DFT results

- ZnAu2F8 in P21/c: DFT-r2SCAN V_zz(Zn) -2.90 ×10²¹ V/m², η of the EFG at Zn 0.34, abs(C_Q) for Zn 8.55 MHz, highest Zn NQR frequency 2.51 MHz
- γ-Ca2SiO4 in Pnma: DFT-r2SCAN V_zz(Si) -1.52 ×10²¹ V/m², η of the EFG at Si 0.69
- Ti2Rh3Zn in P4/mmm: DFT-r2SCAN V_zz(Ti) 1.42 ×10²¹ V/m², η of the EFG at Ti 0.00, abs(C_Q) for Ti 8.46 MHz, highest Ti NQR frequency 1.81 MHz, V_zz(Zn) -0.97 ×10²¹ V/m², η of the EFG at Zn 0.00
- ordered K0.5Li0.5AgCl2 in I222: r²SCAN+rVV10 V_zz(K) 0.043 ×10²¹ V/m², η of the EFG at K 0.82, abs(C_Q) for K 0.063 MHz, highest K NQR frequency 0.035 MHz, V_zz(Li) 0.054 ×10²¹ V/m², η of the EFG at Li 0.46
- Ca2GaSi3 in Imm2: DFT-r2SCAN V_zz(Ga) -1.53 ×10²¹ V/m², η of the EFG at Ga 0.38, abs(C_Q) for Ga 6.31 MHz, highest Ga NQR frequency 3.23 MHz
- Ti8C4ON3 in R-3m: DFT-r2SCAN V_zz(O) -0.44 ×10²¹ V/m², η of the EFG at O 0.00, abs(C_Q) for O 0.270 MHz, highest O NQR frequency 0.081 MHz, V_zz(N) -0.30 ×10²¹ V/m², η of the EFG at N 0.54
- La3RuIn3Ge2 in P-62m: DFT-r2SCAN V_zz(La) -2.79 ×10²¹ V/m², η of the EFG at La 0.22, abs(C_Q) for La 13.9 MHz, highest La NQR frequency 2.97 MHz, V_zz(Ru) 0.82 ×10²¹ V/m², η of the EFG at Ru 0.00
- Nb6VAl in Cmmm: DFT-r2SCAN V_zz(V) 3.25 ×10²¹ V/m², η of the EFG at V 0.30, abs(C_Q) for V 4.09 MHz, highest V NQR frequency 0.868 MHz, V_zz(Al) -1.00 ×10²¹ V/m², η of the EFG at Al 0.10
- ScPt9Al2 in P4/mmm: DFT-r2SCAN V_zz(Sc) 0.08 ×10²¹ V/m², η of the EFG at Sc 0.00, abs(C_Q) for Sc 0.414 MHz, highest Sc NQR frequency 0.089 MHz, V_zz(Al) -0.07 ×10²¹ V/m², η of the EFG at Al 0.00
- Ba3Tc2O7 in I4/mmm: DFT-r2SCAN V_zz(Tc) -3.12 ×10²¹ V/m², η of the EFG at Tc 0.00, abs(C_Q) for Tc 9.73 MHz, highest Tc NQR frequency 1.62 MHz
- AgPaSiO5 in C2/c: DFT-r2SCAN V_zz(Ag) -12.8 ×10²¹ V/m², η of the EFG at Ag 0.73, V_zz(Pa) 23.5 ×10²¹ V/m², η of the EFG at Pa 0.27, V_zz(Si) 0.68 ×10²¹ V/m², η of the EFG at Si 0.94
- Li3BaReN3 in R-3: DFT-r2SCAN V_zz(Li) 0.108 ×10²¹ V/m², η of the EFG at Li 0.92, abs(C_Q) for Li 0.104 MHz, highest Li NQR frequency 0.059 MHz, V_zz(Ba) -14.9 ×10²¹ V/m², η of the EFG at Ba 0.00
- PdPt4Zn in P-1: DFT-r2SCAN V_zz(Pd) -2.27 ×10²¹ V/m², η of the EFG at Pd 0.74, abs(C_Q) for Pd 36.2 MHz, highest Pd NQR frequency 10.0 MHz, V_zz(Zn) -2.27 ×10²¹ V/m², η of the EFG at Zn 0.45
- Hf2ZrPd4Sb4 in I-42m: DFT-r2SCAN V_zz(Hf) -1.32 ×10²¹ V/m², η of the EFG at Hf 0.00, abs(C_Q) for Hf 108 MHz, highest Hf NQR frequency 23.1 MHz, V_zz(Zr) -1.83 ×10²¹ V/m², η of the EFG at Zr 0.00
- FeCo4 in R-3m: DFT-r2SCAN V_zz(Fe) -0.88 ×10²¹ V/m², η of the EFG at Fe 0.00
- GaAl2Te3 in C2/m: r²SCAN+rVV10 V_zz(Ga) -10.0 ×10²¹ V/m², η of the EFG at Ga 0.03, abs(C_Q) for Ga 41.5 MHz, highest Ga NQR frequency 20.7 MHz
- Mn2Pd3Pt7 in Fmmm: DFT-r2SCAN V_zz(Mn) -0.93 ×10²¹ V/m², η of the EFG at Mn 0.05, abs(C_Q) for Mn 7.44 MHz, highest Mn NQR frequency 2.23 MHz
- Sr3ScAs3 in Cmce: r²SCAN+rVV10 V_zz(Sc) 2.75 ×10²¹ V/m², η of the EFG at Sc 0.19, abs(C_Q) for Sc 14.6 MHz, highest Sc NQR frequency 3.12 MHz
- BaLuCuSe3 in Cmcm: r²SCAN+rVV10 V_zz(Ba) -1.46 ×10²¹ V/m², η of the EFG at Ba 0.19, abs(C_Q) for Ba 8.30 MHz, highest Ba NQR frequency 4.18 MHz, V_zz(Lu) 2.74 ×10²¹ V/m², η of the EFG at Lu 0.29
- SrMgCu2Zn2 in P-3m1: DFT-r2SCAN V_zz(Sr) -4.51 ×10²¹ V/m², η of the EFG at Sr 0.00, abs(C_Q) for Sr 33.2 MHz, highest Sr NQR frequency 5.54 MHz, V_zz(Mg) 1.07 ×10²¹ V/m², η of the EFG at Mg 0.00
- Tb3WB7 in Cmcm: DFT-r2SCAN V_zz(W) 22.2 ×10²¹ V/m², η of the EFG at W 0.09
- Y3Pd3Ga in C2/m: DFT-r2SCAN V_zz(Ga) -1.49 ×10²¹ V/m², η of the EFG at Ga 0.80, abs(C_Q) for Ga 6.15 MHz, highest Ga NQR frequency 3.39 MHz
- Y2PdPt in P4/mmm: DFT-r2SCAN V_zz(Y) 1.73 ×10²¹ V/m², η of the EFG at Y 0.62, η of the EFG at Pd 0.00
- Ca3PdGe3 in Cmcm: DFT-r2SCAN V_zz(Pd) 4.84 ×10²¹ V/m², η of the EFG at Pd 0.45, abs(C_Q) for Pd 77.3 MHz, highest Pd NQR frequency 22.4 MHz
- HfRuPtCu in Pmmm: DFT-r2SCAN V_zz(Ru) -7.11 ×10²¹ V/m², η of the EFG at Ru 0.60
- ordered Cs0.5K0.5CuI2 in I222: r²SCAN+rVV10 V_zz(Cs) 3.75 ×10²¹ V/m², η of the EFG at Cs 0.76, abs(C_Q) for Cs 0.311 MHz, highest Cs NQR frequency 0.063 MHz, V_zz(K) -1.15 ×10²¹ V/m², η of the EFG at K 0.47
- Mg2Pt3Al in P-3m1: DFT-r2SCAN V_zz(Mg) -0.09 ×10²¹ V/m², η of the EFG at Mg 0.00, abs(C_Q) for Mg 0.414 MHz, highest Mg NQR frequency 0.124 MHz, V_zz(Al) 0.21 ×10²¹ V/m², η of the EFG at Al 0.00
- Hf2Al in I4/mcm: DFT-r2SCAN V_zz(Hf) 11.5 ×10²¹ V/m², η of the EFG at Hf 0.74, abs(C_Q) for Hf 938 MHz, highest Hf NQR frequency 189 MHz, V_zz(Al) 1.40 ×10²¹ V/m², η of the EFG at Al 0.00
- AgZrO(AsO4) in C2/c: DFT-r2SCAN V_zz(As) -1.53 ×10²¹ V/m², η of the EFG at As 0.29, abs(C_Q) for As 11.5 MHz, highest As NQR frequency 5.83 MHz
- Ag2CoBr4 in I-42m: r²SCAN+U+rVV10 V_zz(Ag) 4.75 ×10²¹ V/m², η of the EFG at Ag 0.73, V_zz(Co) 2.40 ×10²¹ V/m², η of the EFG at Co 0.00, abs(C_Q) for Co 24.3 MHz, highest Co NQR frequency 5.21 MHz
- Ba8PdPt2In in P2/m: DFT-r2SCAN V_zz(Pd) -4.71 ×10²¹ V/m², abs(C_Q) for Pd 75.2 MHz, highest Pd NQR frequency 22.6 MHz, V_zz(In) 7.97 ×10²¹ V/m², η of the EFG at In 0.94
- Ra2NH in P-3m1: r²SCAN+rVV10 V_zz(Ra) -12.2 ×10²¹ V/m², η of the EFG at Ra 0.00, V_zz(N) 0.26 ×10²¹ V/m², η of the EFG at N 0.00, abs(C_Q) for N 0.130 MHz, highest N NQR frequency 0.097 MHz